First-principles data

1. Pb2GeO4 (P1): DSH+SOC computed direct band gap 3.226 eV
2. Y-Ni-Cd compound YNi₄Cd (F-43m): r2SCAN meta-GGA spontaneous magnetization 0.086 T, Fermi-level spin polarization -32 %
3. MgZnGe2O6 (C2/c), holes: r2SCAN with spin–orbit coupling largest ratio of power factor to scattering time at 300 K 23 ×10¹⁰ W/(m K² s), largest ratio of power factor to scattering time at 600 K 30 ×10¹⁰ W/(m K² s), largest ratio of power factor to scattering time at 900 K 30 ×10¹⁰ W/(m K² s)
4. Sn3Ge5O12 (R-3): r2SCAN meta-GGA computed band-gap energy 2.78 eV
5. zinc beryllium selenide ZnBeSe₂ (Pmc2₁): r2SCAN meta-GGA E_f -0.87 eV atom⁻¹
6. SrRh6Ge3Si (P-6m2), neutral Si interstitial, 33-atom cell, from the pure elements: r2SCAN meta-GGA ΔEf 2.32 eV
7. Tl₂NbI₄Br₂ (C2/m): r2SCAN+rVV10 shifted to the HSE06 gap refractive index n at 9° from [010] (λ = 589 nm) 2.65, principal index of refraction at λ = 589 nm with vibration direction 13° from c 2.66, index of refraction at 589 nm approximately perpendicular to the bc-plane 2.81
8. copper zinc gallium sulfide Cu₂ZnGaS₄ (I-42m): r2SCAN meta-GGA resistivity–mean free path product along the worst axis 24.7 ×10⁻¹⁶ Ω m²
9. Rb2KNb3O9 (P3m1): DFT-LDA atomic volume 12.8 Å³/atom
10. indium tin antimonide InSnSb (P3m1): HSEsol+SOC atomic volume 28.2 Å³/atom
11. PtC₈S₄F₁₂ (P2₁/c), point defect Ir_{Pt}: the study of a defect (r2SCAN+rVV10, against HSE06's band edges) dopant E_form (mid-gap Fermi level) 1.32 eV
12. magnesium potassium aluminum telluride Mg₂KAlTe₄ (I-42m): optPBE-vdW E_f -0.83 eV atom⁻¹
13. Fe12O13 (P1): r2SCAN+U shifted to the HSE06 gap refractive index at 589 nm in a direction 67° from the a axis 2.35, refractive index at 589 nm in a direction 24° from the a axis 2.59, principal index of refraction at λ = 589 nm with vibration direction 32° from c 2.65
14. Ba2LaMg9 (R-3m): r2SCAN meta-GGA Ba 5p electron count per atom (filled states) 6.0, centroid of the occupied Ba 5p PDOS (EF = 0) -13.99 eV, La 5d electron count per atom (filled states) 2.7, centroid of the occupied La 5d PDOS (EF = 0) -1.10 eV, La 4f electron count per atom (filled states) 0.1, centroid of the occupied La 4f PDOS (EF = 0) -0.68 eV
15. Sc-Ni-Pd compound Sc₃NiPd (P2₁/m): r2SCAN meta-GGA PDOS(EF) of scandium 3d orbitals per eV per atom of Sc 1.03, PDOS(EF) of nickel 3d orbitals per eV per atom of Ni 0.30, PDOS(EF) of palladium 4d orbitals per eV per atom of Pd 0.12
16. pyrite-type zinc peroxide, point defect Cl_{O}: r2SCAN with HSE06 band edges (1+/0) level relative to the valence band maximum 0.82 eV, donor ionization energy (1+/0) 3.65 eV, acceptor ionization energy (0/1-) 1.53 eV, (0/1-) level's depth below the conduction band minimum 2.94 eV
17. Mg₂VO₂(BO₃) (Pbam): r2SCAN+U B NQCC (absolute value) 2.68 MHz, max. NQR freq. (B) 1.34 MHz
18. amorphous Ta-B-N-Nb (26 at.% B, 6 at.% N and 6 at.% Nb, balance Ta): r2SCAN meta-GGA (remark: a learned potential made the glass) density ρ 13.967 g/cm³, ⟨CN⟩ 11.393, mean bond length ⟨d⟩ 2.738 angstrom, E_form -0.291 eV atom⁻¹
19. HfZr3Bi2As2 (P3m1): r2SCAN meta-GGA C11 159 GPa, C12 72.3 GPa, C13 84.7 GPa, C33 175 GPa, C44 98.4 GPa, C14 -0.5 GPa
20. In4P3As, (11-20) film, about 10 Å thick ({110} on the underlying cubic axes), with N for the outermost As: HSE06 hybrid DFT computed direct band gap 1.474 eV
21. InGa3NAs3 (Pm), +1% biaxial strain in the (010) plane: DFT (PBEsol) lowest q = 0 optical phonon frequency ν_opt (minus sign if imaginary) 53.76 cm-1
22. Sr₂FeO₃Br (P4/nmm), at T = 600 K: r2SCAN+U+rVV10 upper cut-off frequency enclosing 50% of the integrated spectral thermal conductivity κ(ω) for 100 nm grains 72 cm-1, upper cut-off frequency enclosing 90% of the integrated spectral thermal conductivity κ(ω) for 100 nm grains 359 cm-1
23. Mg-Pd-Pt compound Mg₅Pd₄Pt (P4/mmm): r2SCAN meta-GGA CIELAB lightness L* 84, a* coordinate in CIELAB color space 0.00, CIELAB b* 8, CIE 1976 a,b chroma 8
24. Sr2Pb (Pnma), holes: HSE06 with spin–orbit coupling largest ratio of power factor to scattering time at 300 K 4.6 ×10¹⁰ W/(m K² s), largest ratio of power factor to scattering time at 600 K 9.4 ×10¹⁰ W/(m K² s), largest ratio of power factor to scattering time at 900 K 12 ×10¹⁰ W/(m K² s)